First-principles data

## ordered Sn0.25Si0.75O2 [C2]
optB88-vdW results
unit cell volume (24 atoms): 326.4 Å³
volume per atom: 13.60 Å³